Simulation summary

According to HSE06 hybrid DFT, Cl on O's site in GaVO4 (C2/m) (site 4i at 0.14 0 1.0) (remark: further charges may be stable) has a (1+/0) CTL above the VBM of 2.02 eV and a (1+/0) CTL below the CBM of 1.69 eV.

At the HSE06 hybrid DFT level, F on S's site in Cd3ZnS4 (P-43m) (remark: further charges may be stable) shows a (1+/1−) CTL above the VBM of 2.28 eV and a (1+/1−) CTL below the CBM of 0.05 eV.

At the r²SCAN with HSE06 band edges level, Si_N in Ca₄SiN₄ (P2₁/c, monoclinic) (site 4e at 0.4 0.53 0.6) (remark: further charges may be stable) shows a (3+/2+) CTL above the VBM of 0.04 eV, a (3+/2+) CTL below the CBM of 2.43 eV, a (2+/1+) CTL above the VBM of 0.70 eV, a (2+/1+) CTL below the CBM of 1.76 eV, a (1+/0) CTL above the VBM of 1.39 eV and a (1+/0) CTL below the CBM of 1.07 eV.

According to DD-RSH-CAM, V_O in double perovskite calcium magnesium tungstate (site 4e at 0.26 0.72 0.45) (remark: further charges may be stable) has a (2+/1+) CTL above the VBM of 4.68 eV, a (2+/1+) CTL below the CBM of 1.47 eV and a (1+/0) CTL above the VBM of 5.13 eV.

According to HSE06 hybrid DFT, V_O in ordered Mg₀.₂₅Cd₀.₇₅O (P-43m, cubic) (remark: further charges may be stable) has a (2+/0) CTL above the VBM of 1.33 eV and a (2+/0) CTL below the CBM of 0.50 eV.

At the HSE06 hybrid DFT level, Si_N in α-trisilicon tetranitride (P31c, trigonal) (site 2a at 0 0 0.29) (remark: further charges may be stable) shows a (1+/0) CTL above the VBM of 3.96 eV, a (1+/0) CTL below the CBM of 2.17 eV, a (0/1−) CTL above the VBM of 4.30 eV and a (0/1−) CTL below the CBM of 1.84 eV.

At the DD-RSH-CAM level, Sb on Se's site in AsSe2 (C2) (site 4c at 0.03 0.28 0.93) shows a (1+/0) CTL above the VBM of 0.61 eV, a (1+/0) CTL below the CBM of 1.22 eV, a (0/1−) CTL above the VBM of 0.81 eV and a (0/1−) CTL below the CBM of 1.01 eV.

According to r2SCAN meta-GGA, a Mg_Zn-Zn_Ga pair in indium gallium zinc oxide (P2/m, monoclinic) (an ordered alloy) has a (0/1−) CTL above the VBM of 0.19 eV.

According to r²SCAN+rVV10 with HSE06 band edges, P_Se in δ-gallium monoselenide (P6₃mc, hexagonal) (site 2b at 1/3 2/3 0.61) has a (0/1−) CTL above the VBM of 0.09 eV and a (0/1−) CTL below the CBM of 1.77 eV.

According to HSE06 hybrid DFT, Sb_Al in Al₂MgO₄ glass (mean over sites) (remark: this method failed its lab check; a learned potential made the glass) has a (2+/1+) CTL above the VBM of 2.70 eV, a (2+/1+) CTL below the CBM of 2.47 eV, a (1+/0) CTL above the VBM of 1.88 eV, a (1+/0) CTL below the CBM of 3.29 eV, a (2+/0) CTL above the VBM of 2.29 eV and a (2+/0) CTL below the CBM of 2.88 eV.

According to HSE06 hybrid DFT, V_S in MgBeS₂ (I-42d, tetragonal) has a (2+/1+) CTL above the VBM of 2.19 eV, a (2+/1+) CTL below the CBM of 1.99 eV, a (1+/0) CTL above the VBM of 2.42 eV and a (1+/0) CTL below the CBM of 1.76 eV.

At the r2SCAN meta-GGA level, Nᵢ in Al₂O₃ glass (mean over sites) (remark: the same calculation in HSE06 failed its lab check; a learned potential made the glass) shows a (1+/0) CTL above the VBM of 0.81 eV, a (0/1−) CTL above the VBM of 1.90 eV, a (1−/2−) CTL above the VBM of 2.22 eV, a (2−/3−) CTL above the VBM of 2.74 eV, a (0/2−) CTL above the VBM of 2.06 eV and a (1−/3−) CTL above the VBM of 2.48 eV.

At the HSE06 hybrid DFT level, a B_Be-Li_Be pair in α-beryllium monoxide (remark: some electrons of B_Be–Li_Be(-4) may be the host's own; B_Be–Li_Be(-4) may not be converged; B_Be–Li_Be(-6) can rearrange into a lower defect; some electrons of B_Be–Li_Be(-6) may be the host's own; B_Be–Li_Be(-6) may not be converged) shows a (4−/6−) CTL above the VBM of 9.40 eV and a (4−/6−) CTL below the CBM of 0.18 eV.

According to HSE06 hybrid DFT, C_Zr in polar orthorhombic zirconium(IV) oxide (remark: further charges may be stable) has a (4+/2+) CTL above the VBM of 0.79 eV, a (4+/2+) CTL below the CBM of 4.71 eV, a (2+/0) CTL above the VBM of 0.97 eV, a (2+/0) CTL below the CBM of 4.54 eV, a (0/2−) CTL above the VBM of 4.25 eV and a (0/2−) CTL below the CBM of 1.25 eV.

According to r²SCAN with HSE06 band edges, Cuᵢ in sulvanite (Cu₃VS₄) has a (1+/0) CTL above the VBM of 1.40 eV and a (1+/0) CTL below the CBM of 0.64 eV.

At the r²SCAN+rVV10 with HSE06 band edges level, B_Si in silicon(IV) selenide (P2₁/c, monoclinic) (site 4e at 0.16 0.15 0.28) (remark: further charges may be stable) shows a (0/1−) CTL above the VBM of 1.07 eV and a (0/1−) CTL below the CBM of 2.02 eV.